{"compound": "CaZnAg4", "space_group": "F-43m", "method": "rSCAN", "unit cell volume (24 atoms) [Å³]": 476.3, "volume per atom [Å³]": 19.84}
{"compound": "Na2MgF4", "space_group": "I4/mmm", "method": "r2SCAN+rVV10", "unit cell volume (Z = 2) [Å³]": 171.1, "volume per atom [Å³]": 12.22}
{"compound": "rocksalt NbC", "space_group": "Fm-3m, cubic", "method": "DFT (r2SCAN)", "unit cell volume [Å³]": 90.02, "number of atoms in the cell": 8}
{"compound": "CaF2-type PtGa2", "method": "optB86b-vdW", "unit cell volume [Å³]": 212.1, "number of atoms in the cell": 12}